Calculated properties

Formula, Space group, Method, Result
Hf2SnTiO8 (hafnium tin titanium oxide), Cmm2, HSE06, cell volume 284.7 Å³; number of atoms in the cell 24
Sr3PbSe4 (strontium lead selenide), Pm-3m, r2SCAN+rVV10, cell volume (8 atoms) 240.3 Å³
Ti3GeO8, Cmmm, HSE06, cell volume 241.2 Å³; number of formula units Z 2
NaCuHfSe2S, Cmcm, r²SCAN, cell volume (Z = 4) 500.4 Å³
SnGeSb4Se8, Cm, PBEsol, cell volume 755.5 Å³; number of formula units Z 2
Al3RhO6 (aluminum rhodium oxide), R-3, r²SCAN, "cell volume (hexagonal axes, 60 atoms) 542.4 Å³"
IrPd intermetallic, P4/mmm, PET-OMat-S (machine-learned potential), cell volume 29.55 Å³; number of atoms in the cell 2
LiH2PO4, C222, r2SCAN+D4, cell volume 150.4 Å³; number of atoms in the cell 16; volume per atom 9.400 Å³
YHfCu intermetallic, I4/mmm, r²SCAN, cell volume (12 atoms) 266.3 Å³; volume per atom 22.19 Å³
K5Fe2P4 (potassium iron phosphide), I222, r²SCAN, cell volume (Z = 2) 626.6 Å³
In5Ga3N8 (indium gallium nitride), P-4, r²SCAN, cell volume (16 atoms) 221.9 Å³; volume per atom 13.87 Å³
phosphorus pentabromide (PBr5), Pmmn, r2SCAN+rVV10, cell volume (12 atoms) 399.7 Å³